Simulation summary

* FeCo<sub>2</sub>AlC (P4/mmm, No. 123): PBEsol softest optical mode frequency at q = 0 (negative if unstable) 182.0 1/cm
* Ti<sub>3</sub>MoN<sub>2</sub> (Imma, No. 74): PBEsol softest optical mode frequency at q = 0 (negative if unstable) -47.28 1/cm
* Nb<sub>4</sub>Pt (Fmmm, No. 69): r²SCAN softest optical mode frequency at q = 0 (negative if unstable) 52.77 1/cm
* GaCl (C2/m): rVV10 softest optical mode frequency at q = 0 (negative if unstable) 50.45 1/cm